rev-vdW-DF2 predicts that rhombohedral antimony tritelluride has a unit cell volume (hexagonal axes, Z = 3) of 491.4 Å³.
PBEsol gives CdSn₂As₂ (space group No. 166) a unit cell volume (hexagonal axes) of 360.0 Å³, a number of formula units Z of 3 and a volume per atom of 24.00 Å³.
r2SCAN predicts that aluminium hydride (space group No. 58) has a unit cell volume of 227.3 Å³ and a number of atoms in the cell of 24.
PET-OMat-S (machine-learned potential) gives NiPtBi₂ (space group No. 164) a unit cell volume (Z = 1) of 86.68 Å³ and a volume per atom of 21.67 Å³.
PBEsol gives NiCuZnAl (space group F-43m) a unit cell volume of 192.8 Å³ and a number of formula units Z of 4.
TPSS predicts that Sc₂SeS (space group No. 160) has a unit cell volume (hexagonal axes, 12 atoms) of 228.3 Å³.
r2SCAN+rVV10 predicts that MgPd2 (space group Pnma) has a unit cell volume (12 atoms) of 181.2 Å³ and a volume per atom of 15.10 Å³.
PBEsol gives MgCu₂SiSTe₃ (space group No. 8) a unit cell volume of 395.0 Å³ and a number of atoms in the cell of 16.
r2SCAN gives TiMn₂B₄ (space group No. 71) a unit cell volume (Z = 2) of 119.0 Å³.
r2SCAN gives InAl₅ (space group No. 12) a unit cell volume of 212.2 Å³ and a number of formula units Z of 2.
r2SCAN predicts that nickel has a unit cell volume (4 atoms) of 42.06 Å³.
PET-OMat-S (machine-learned potential) predicts that InAlAs2 (space group Pmc21) has a unit cell volume of 210.8 Å³ and a number of formula units Z of 2.